DFT results

WLa₆O₁₂ (space group R3̄, #148) / r2SCAN meta-GGA / B0: 132 GPa
Tb4Co3Ga16 (space group P4/mmm) / r2SCAN meta-GGA / B0: 98 GPa